DFT results

Cd4STe3 (Cm) by Stillinger-Weber (force field) => conventional cell volume 503.9 Å³, number of atoms in the cell 16